DFT results

Within HSE06+D3(BJ), niobium molybdenum selenide (NbMoSe4) in Pmma is found to have a calculated band gap of 0.0 eV. calcium vanadium oxide (Ca2VO4) in Pbam was studied in DFT-HSE06, where its calculated band gap equals 3.1 eV. Within DFT-HSE06, C26H24MnN6O2S2 in P-1 is found to have a calculated band gap of 3.4 eV. Within DFT-HSE06, intermetallic Fe7Ga in Fm-3m is found to have a calculated band gap of 0.0 eV.